DFT results

We ran RPBE on L10 MnPd (remark: not the ground state) and found that its net magnetic moment is 4.49 μB per formula unit.
When zinc-blende CdTe in F-43m is calculated with r2SCAN+rVV10, the net magnetic moment is 0.00 μB per formula unit.
When Mg2I2O9 in P1 is calculated with DFT (r2SCAN), the net magnetic moment is 0.00 μB per formula unit.
When Li2BeB (lithium beryllium boride) in P21/m is calculated with DFT (r2SCAN), the net magnetic moment is 0.00 μB per formula unit.
We ran PBEsol+U+SOC on half-Heusler TbPtBi (remark: another spin order may be lower) and found that its net magnetic moment is 5.96 μB per formula unit.
We ran DFT-PBE on La4MnFe3Si4 (lanthanum manganese iron silicide) in P-4m2 (remark: another spin order may be lower) and found that its net magnetic moment is 2.52 μB per formula unit.
When Hg2MnF6 in P42/mnm is calculated with r2SCAN+U, the net magnetic moment is 0.00 μB per formula unit.
When the Ni-Rh-Al compound NiRhAl2 in P4/mmm is calculated with r2SCAN+rVV10, the net magnetic moment is 0.00 μB per formula unit.